Crystal, Space group, Functional, Result
Ag2ZrGa, Pmma, r2SCAN, conventional cell volume (48 atoms) 877.9 Å³
SrZn2Ga3, "P6/mmm, hexagonal", r2SCAN, conventional cell volume (6 atoms) 117.1 Å³
MoVC2, "R-3m, rhombohedral", LDA, conventional cell volume (hexagonal axes) 111.2 Å³; number of formula units Z 3
PbSrSn2O6, "P4/mmm, tetragonal", r2SCAN, conventional cell volume (Z = 1) 135.2 Å³; volume per atom 13.52 Å³
ordered Si0.5Sn0.5, "F-43m, cubic", PBEsol, conventional cell volume 215.2 Å³; number of atoms in the cell 8
La2RuIr3Ga4, "P-4m2, tetragonal", r2SCAN, conventional cell volume (Z = 1) 189.9 Å³
SrCu2GeTe4, I-42m, SevenNet-l3i5 (machine-learned potential), conventional cell volume 474.7 Å³; number of formula units Z 2
Ag2Zn(CO3)2, "R-3, rhombohedral", r²SCAN+rVV10, conventional cell volume (hexagonal axes) 359.7 Å³; number of formula units Z 3
Y3Ir, "Cmcm, orthorhombic", N12, conventional cell volume 419.6 Å³; number of atoms in the cell 16; volume per atom 26.22 Å³
V3Mo2Cr4, P-3m1, PBEsol, conventional cell volume 114.1 Å³; number of atoms in the cell 9
InB2N2P, "P3m1, trigonal", rev-vdW-DF2, conventional cell volume 61.75 Å³; number of formula units Z 1
ordered BaGa3Si0.5Ge0.5, "Amm2, orthorhombic", PBEsol, conventional cell volume 439.6 Å³; number of atoms in the cell 20